DFT results

AgSbTe (P2$_1$/m) by r2SCAN+rVV10 => magnetic moment 0.00 μB per atom
V$_5$Cr$_4$Mn (P4/mmm) by r2SCAN => states at the Fermi level 0.81 per eV per atom
Y$_2$WCo$_2$ (Immm) by r2SCAN => formation energy 0.02 eV per atom
calcium titanium silicate (CaTiSiO$_5$) (C2/c) by SCAN => bulk modulus 135 GPa; vs measured: bulk modulus = 131.4 GPa (titanite A2/a, isothermal, high-pressure A2/a phase, fit to data above 3.6 GPa, K' fixed at 4, high-pressure X-ray diffraction)
BaCu$_2$GeS$_4$(10$\bar{1}$0) (P3$_1$21), S termination above S and BaCu, from the bulk band edges by r2SCAN => surface electron affinity 3.15 eV
BaAg2SiS3Se (P1) by PBEsol => theoretical band gap 0.66 eV
Tm$_2$ZnS$_4$ (Pnma) by r2SCAN => nearest neighbours (Zn–S) 2.28 Å, nearest neighbours (Tm–S) 2.67 Å
Zr$_2$Pd/InAlAs$_2$(110) by r2SCAN with HSE06 band edges (remark: this method failed its lab check) => electron barrier 0.29 eV, hole barrier 1.07 eV
V4Al3 (I4/mmm) by r2SCAN => plasma frequency 3.95 eV, rms Fermi velocity 4.10 ×10⁵ m/s, resistivity times mean free path 13.5 ×10⁻¹⁶ Ω m², lowest plasma frequency 1.90 eV, highest plasma frequency 4.64 eV, resistivity times mean free path along best axis 9.69 ×10⁻¹⁶ Ω m²
Nb$_2$Au (C2/m) by r2SCAN => mean distance from the Nb site to its first shell of neighbours 2.961 Å
BaFe$_2$Al$_9$ (P6/mmm), $\mathrm{Mn_{Fe}}$ defect, 1 in 4 by LAK (remark: doubtful: it includes the strain energy of another functional's geometry) => substitution energy -0.28 eV
Zr2NbRh (P4/mmm), (110) surface, 7.0 Å film by r2SCAN => surface energy 2.02 J/m²
Pb2CdSeTe2 (Imm2), (100) surface, 8.7 Å film by r2SCAN => surface energy 0.28 J/m²
K$_2$LiInAs$_2$(110) (Cmce), 9.9 Å film by PBEsol+D3(BJ) => surface ionization energy 3.22 eV
Rh$_5$Sb (Cmmm) by r2SCAN => reflectance (450 nm) 64 %, reflectance (550 nm) 66 %, reflectance (633 nm) 69 %, reflectance (650 nm) 70 %
CaPdPb$_4$ (Cmcm) by PET-OMat-S (machine-learned potential) => volume 28.6 Å³ per atom
Ho$_5$Tl$_3$(310) (I4/mcm) by r2SCAN => surface energy 1.12 J/m²
amorphous Al88Si12 oxynitride with 50% N by r2SCAN+rVV10 (remark: a learned potential made the glass) => harmonic heat capacity (100 K) 0.196 J/(g K), harmonic heat capacity (150 K) 0.366 J/(g K), harmonic heat capacity (200 K) 0.522 J/(g K), harmonic heat capacity (250 K) 0.654 J/(g K), harmonic heat capacity (300 K) 0.760 J/(g K), harmonic heat capacity (400 K) 0.909 J/(g K)
P4/mmm CoPt(100) on P21/m PbTi3O7(100) by r2SCAN+rVV10 => shortest distance across 1.94 Å, interface dipole 1.50 eV
indium phosphide (InP), $\mathrm{Cd_{In}}$ defect by DD-RSH-CAM => transition level above valence band (0/-1) 0.04 eV, transition level below conduction band (0/-1) 1.41 eV; vs measured: InP (F-43m): defect level above the valence band = 0.057 eV (for Cd, acceptor), defect level above the valence band = 56 meV (for Cd, acceptor)
Nb$_2$Ni (Fmmm), Fmm2 order by LDA => density of states within about 0.4 eV of the Fermi level 0.878 states/eV per atom
ordered K$_{1.5}$Li$_{1.5}$P (R$\bar{3}$m) by PBEsol (remark: without LO-TO splitting) => highest zone-center phonon 556 cm⁻¹
ordered ScIn$_{0.5}$Ga$_{0.5}$ (P4/mmm) by r2SCAN => formation energy -0.59 eV per atom
B2 DyMg by r2SCAN => plasma energy 4.1 eV, root mean square Fermi speed 0.37 ×10⁶ m/s, states of both spins at Fermi level 1.30 per eV per atom, electron phonon coupling lambda 0.52, transport electron phonon coupling 0.61, phonon energy below which half of the transport coupling lies 8.6 meV